DFT results

Ru2MnTi3 [P4/mmm] by r2SCAN -> energy above the hull (EAH) 2 meV per atom, crystal binding energy relative to isolated atoms 5.58 eV/atom, electronic density of states at the Fermi level N(EF) 0.31 per eV per atom, unrenormalised electronic heat capacity coefficient 4.44 mJ/(mol K²), calculated density 7.70 g/cm3
Cu2ScAs2 [P-3m1] by r2SCAN -> energy above the hull (EAH) 10 meV per atom, crystal binding energy relative to isolated atoms 4.14 eV/atom, electronic density of states at the Fermi level N(EF) 0.40 per eV per atom, unrenormalised electronic heat capacity coefficient 4.70 mJ/(mol K²), calculated density 6.25 g/cm3